DFT results

When C11H6ClO3P [P-1] (at 4.5 GPa) is calculated with PBEsol+D3, the calculated band gap is 2.2 eV.
When AmCaFeNaO6 [F-43m] is calculated with r²SCAN+U (remark: has imaginary modes; may be too low, without LO-TO splitting), the highest phonon frequency is 723 cm-1.
When CuNi4S8 [F-43m] is calculated with r²SCAN, the wavelength (dip in reflectance) is 490 nm and the reflectance (dip in reflectance) is 43 %.
We ran MEAM (force field) on Mn2FeCo [I4/mmm] and found that its volume is 12 Å³/atom.
We ran PET-OMat-S (machine-learned potential) on Mn3NbTi2 [P4/mmm] and found that its volume is 14 Å³/atom.
We ran r²SCAN with HSE06 band edges on carbon incorporated on the nitrogen sublattice in orthorhombic GeN2Zn [Pna21] (site 4a at 0.1 0.14 0.39) and found that its zero phonon line (electron capture at charge 0) is 1.83 eV, its relaxation energy (electron capture at charge 0) is 0.50 eV, its mean phonon energy (electron capture at charge 0) is 59 meV, its lower bound on the Huang Rhys factor (electron capture at charge 0) is 8.4, its classical barrier to nonradiative capture (electron capture at charge 0) is 0.90 eV and its emission peak if radiative (electron capture at charge 0) is 1.33 eV.
When CeRuSn [C2/m] is calculated with r²SCAN, the energy of formation is -0.7 eV/atom.
We ran r²SCAN+rVV10 and r²SCAN on Ga3AlSe4 [P63mc] and found that its electron Frohlich coupling is 0.516, its electron polaron binding is 17 meV, its electron polaron mass is 0.56 m_e, its hole Frohlich coupling is 0.573, its hole polaron binding is 19 meV and its hole polaron mass is 0.45 m_e.
We ran r²SCAN+rVV10 on a-Bi0.63Pb0.24Zn0.13O1.315 (remark: a learned potential made the glass; the cells have voids) and found that its harmonic heat capacity (500 K) is 0.257 J/(g K) and its harmonic heat capacity (600 K) is 0.262 J/(g K).
We ran HSE06 on HgCdTe2 [Pmn21] and found that its calculated band gap is 0.7 eV.
We ran r²SCAN on Al3GeTi12 [Pmmm] and found that its states at the Fermi level per eV per atom of its element (Ti 3d) is 1.11, its states at the Fermi level per eV per atom of its element (Al 3p) is 0.28, its states at the Fermi level per eV per atom of its element (Ge 4s) is 0.017 and its states at the Fermi level per eV per atom of its element (Ge 4p) is 0.16.
When O8Sb3Ta [P1] is calculated with r²SCAN, the mean electron mass is 1.10 m_e.
We ran r²SCAN+rVV10 with HSE06 band edges on fluorine incorporated on the selenium sublattice in CdCu2Se2SiTe2 [Fmm2] (in the growth that favours it most) and found that its formation energy with Fermi level in mid gap is 1.75 eV.
When Ca3Cu2Ge3 [Cmcm] is calculated with r²SCAN, the field gradient Vzz (Cu) is 3.15 ×10²¹ V/m², the field gradient's asymmetry (Cu) is 0.30, the quadrupole coupling size (Cu) is 16.8 MHz and the highest NQR line (Cu) is 8.51 MHz.
When antimony telluride monolayer/molybdenum(111) is calculated with r²SCAN+rVV10 with HSE06 band edges (remark: this method failed a lab check: a barrier's change between two contacts, against spectra), the electron barrier is -0.556 eV and the hole barrier is 1.29 eV.
We ran r²SCAN on Ba2CaO6Os [Fm-3m] and found that its energy of formation is -2.5 eV/atom.